Calculated properties

According to r2SCAN shifted to the HSE06 gap, O7 Ta2 Th1 (C2/m) has an index of refraction at 589 nm approximately perpendicular to the bc-plane of 2.13, a principal index of refraction at λ = 589 nm with vibration direction 9° from c of 2.20 and a nb(589 nm) of 2.24. According to r2SCAN+U shifted to the HSE06 gap, Ca1 F6 Ni1 Zn1 (P4_2nm) has a no(589 nm) of 1.49 and a nc(589 nm) of 1.52.